First-principles data

* Sr3In2O6 (I4/mmm): SevenNet-0 (machine-learned potential) unit cell volume (22 atoms) 358.7 Å³, volume per atom 16.30 Å³
* fluorite-type AuGa2: optB88-vdW unit cell volume 240.0 Å³, number of atoms in the cell 12
* Ge1 Zr2 (#129): DFT-r2SCAN unit cell volume (6 atoms) 121.0 Å³
* I4 Pb1 Sn1 (#10): PBE+D3(BJ) unit cell volume (6 atoms) 245.3 Å³
* Os1 P1 Ti1 (#189): DFT-r2SCAN unit cell volume (Z = 3) 124.5 Å³
* O3 Sn1 Sr1 (#74): MACE-MPA-0+D3(BJ) (machine-learned potential) unit cell volume (20 atoms) 269.5 Å³
* Be2 Fe1 H8 Sr1 (#164): DFT-r2SCAN unit cell volume (Z = 1) 90.12 Å³
* Al1 As2 Cu1 Pb1 (#47): SevenNet-l3i5 (machine-learned potential) unit cell volume (5 atoms) 130.8 Å³
* Hf1 Se6 Sn2 (#12): PBE+D3(BJ) unit cell volume 457.0 Å³, number of formula units Z 2, volume per atom 25.39 Å³
* CaMgIn4 (P4/mmm): DFT-r2SCAN unit cell volume 297.1 Å³, number of atoms in the cell 12, volume per atom 24.76 Å³
* As1 F2 O1 Sb1 Sr2 Ti2 (#107): DFT-r2SCAN unit cell volume 337.3 Å³, number of atoms in the cell 18
* Hg1 Ni2 Sc3 (#123): DFT-HSE06 unit cell volume (6 atoms) 105.8 Å³
* Sn6CSi3 (R3m): PET-OMAD-S (machine-learned potential) unit cell volume (hexagonal axes) 722.7 Å³, number of formula units Z 3
* TaNb2MoP4 (Pmm2): DFT-HSE06 unit cell volume (8 atoms) 122.1 Å³
* Ag14 Al1 In1 (#38): DFT-r2SCAN unit cell volume 558.4 Å³, number of formula units Z 2
* Mo1 S1 Se3 Ta1 (#156): PBE+D3(BJ) unit cell volume 119.2 Å³, number of formula units Z 1